Task: estimate the PET-OMat-S (machine-learned potential) result for FeMoSe4 in No. 13.
Answer: unit cell volume (12 atoms) 222.5 Å³

Q: What does DFT-PBEsol give for Cl2Fe in No. 34?
A: The unit cell volume is 115.3 Å³ and the number of formula units Z is 2.

Q: What does r²SCAN+U+rVV10 give for BrI2MnRb in No. 108?
A: The unit cell volume is 723.8 Å³ and the number of atoms in the cell is 20.

Q: What does r²SCAN+rVV10 give for FO2Ta in No. 62?
A: The unit cell volume is 199.5 Å³ and the number of atoms in the cell is 16.

Q: What does PET-OMat-S (machine-learned potential) give for Cd2MgY2Zn2 in No. 2?
A: The unit cell volume (Z = 1) is 157.5 Å³.

Task: estimate the rev-vdW-DF2 result for Hf2NbS5Te in No. 8.
Answer: unit cell volume 404.3 Å³, number of formula units Z 2 and volume per atom 22.46 Å³

Q: What does DFT-HSE06 give for GaIn2Zr in No. 139?
A: The unit cell volume (Z = 2) is 164.8 Å³ and the volume per atom is 20.60 Å³.

Task: estimate the r²SCAN+rVV10+SOC result for 2H-WSe2 in P63/mmc.
Answer: unit cell volume (6 atoms) 123.9 Å³ and volume per atom 20.66 Å³

Q: What does PET-MAD-S 1.6 (machine-learned potential) give for ordered CuBr0.75Cl0.25 in No. 221?
A: The unit cell volume (8 atoms) is 147.2 Å³.

Task: estimate the DFT-PBE result for B6Ni20Ti3 in No. 225.
Answer: unit cell volume (116 atoms) 1161 Å³

Q: What does PBE+D3(BJ) give for S2SeY2 in No. 164?
A: The unit cell volume is 160.5 Å³ and the number of formula units Z is 1.

Q: What does DFT-PBE give for H4N2Zn in No. 122?
A: The unit cell volume is 293.7 Å³ and the number of formula units Z is 4.

Task: estimate the DFT-r2SCAN result for IrRu in P-3m1.
Answer: unit cell volume 111.0 Å³ and number of formula units Z 4

Task: estimate the AM05 result for As3Ca2Rb5 in No. 139.
Answer: unit cell volume 724.6 Å³, number of formula units Z 2 and volume per atom 36.23 Å³

Task: estimate the r²SCAN+rVV10 result for In2Po5 in No. 12.
Answer: unit cell volume 520.2 Å³ and number of atoms in the cell 14

Q: What does DFT-r2SCAN give for BaO4Sn3 in No. 190?
A: The unit cell volume is 312.8 Å³, the number of atoms in the cell is 16 and the volume per atom is 19.55 Å³.